First-principles data

## double perovskite Gd2O6TiZn
r2SCAN meta-GGA results
energy above hull: 18 meV/atom
cohesive energy: 6.37 eV/atom
density: 7.47 g/cm³